DFT results

* orthorhombic AlMnMg [No. 74]: r²SCAN unit cell volume (12 atoms) 205.9 Å³
* trigonal ordered W0.75Mo0.25N [No. 156]: GGA-PBEsol unit cell volume (8 atoms) 92.26 Å³